Computed values

compound  symmetry  theory  result
Rb₂Ca₇ intermetallic  P3̄m1  r2SCAN+rVV10  unit cell volume 439.7 Å³; number of atoms in the cell 9
Sr₂PdPt₃Zn₄ intermetallic  P4̄m2  r2SCAN  volume of the unit cell 194.4 Å³; number of formula units Z 1; volume per atom 19.44 Å³